First-principles data

Ti3TaNi12 (space group P4/mmm); r²SCAN; N_3d(EF) of Ti in states/(eV·Ti atom) 1.01; N_5d(EF) of Ta in states/(eV·Ta atom) 1.78; N_3d(EF) of Ni in states/(eV·Ni atom) 0.33
TiPd5Ag2 (space group I4/mmm); r²SCAN; elastic shear modulus 59.2 GPa; Young modulus 158 GPa; Poisson coefficient 0.34; crystal density 10.7 g/cm³; bulk modulus B 160 GPa; A^U 0.75